Simulation summary

We ran r²SCAN on Sc3AsO7 in C2221 and found that its shear modulus is 109 GPa, its elastic modulus is 273 GPa, its Poisson's ratio (μ) is 0.26, its ρ is 4.57 g/cm³, its bulk modulus −V(∂P/∂V) is 184 GPa and its elastic anisotropy (universal index) is 0.45.
We ran r²SCAN on NdPd2As2 in I4/mmm and found that its shear modulus is 38.6 GPa, its elastic modulus is 104 GPa, its Poisson's ratio (μ) is 0.35, its ρ is 8.82 g/cm³, its bulk modulus −V(∂P/∂V) is 115 GPa and its elastic anisotropy (universal index) is 0.43.
When V₆MnGa in Pm-3 is calculated with r²SCAN, the shear modulus is 97 GPa and the elastic modulus is 244 GPa.
We ran PBEsol on Zr₅Sn₃ in P6₃/mcm and found that its shear modulus is 59 GPa and its elastic modulus is 151 GPa.
We ran r²SCAN+rVV10 on C₁₁H₁₀CdN₂O₅ in P-1 and found that its shear modulus is 7.7 GPa, its elastic modulus is 20.4 GPa, its Poisson's ratio (μ) is 0.32, its ρ is 2.14 g/cm³, its bulk modulus −V(∂P/∂V) is 14.9 GPa and its elastic anisotropy (universal index) is 5.4.
We ran r²SCAN on CaMg₂Ga₂N₄ in Cm and found that its shear modulus is 69.6 GPa, its elastic modulus is 177 GPa, its Poisson's ratio (μ) is 0.27, its ρ is 4.20 g/cm³, its bulk modulus −V(∂P/∂V) is 129 GPa and its elastic anisotropy (universal index) is 0.50.
When Ca₃GeN₃ in R-3 is calculated with r²SCAN, the shear modulus is 56 GPa and the elastic modulus is 137 GPa.
When Ba₃RuO₇ in P4/mbm is calculated with r²SCAN, the shear modulus is 32.9 GPa, the elastic modulus is 87.2 GPa, the Poisson's ratio (μ) is 0.33, the ρ is 6.04 g/cm³, the bulk modulus −V(∂P/∂V) is 82.1 GPa and the elastic anisotropy (universal index) is 2.5.
We ran r²SCAN on WPdB in Cmcm and found that its shear modulus is 109 GPa, its elastic modulus is 288 GPa, its Poisson's ratio (μ) is 0.32, its ρ is 14.1 g/cm³, its bulk modulus −V(∂P/∂V) is 273 GPa and its elastic anisotropy (universal index) is 2.1.
We ran r²SCAN+rVV10 on K₂Na(CO₃)(HCO₃)·2H₂O in Pnma and found that its shear modulus is 9.8 GPa, its elastic modulus is 26.0 GPa, its Poisson's ratio (μ) is 0.33, its ρ is 2.12 g/cm³, its bulk modulus −V(∂P/∂V) is 24.6 GPa and its elastic anisotropy (universal index) is 1.0.
We ran r²SCAN+U on Sr₄CrTa₃O₁₂ in Im-3m and found that its shear modulus is 98.7 GPa, its elastic modulus is 252 GPa, its Poisson's ratio (μ) is 0.28, its ρ is 7.41 g/cm³, its bulk modulus −V(∂P/∂V) is 190 GPa and its elastic anisotropy (universal index) is 0.28.
We ran r²SCAN on GdAl₂₂O₃₄ in P-1 and found that its shear modulus is 74.0 GPa, its elastic modulus is 193 GPa, its Poisson's ratio (μ) is 0.31, its ρ is 3.53 g/cm³, its bulk modulus −V(∂P/∂V) is 162 GPa and its elastic anisotropy (universal index) is 2.1.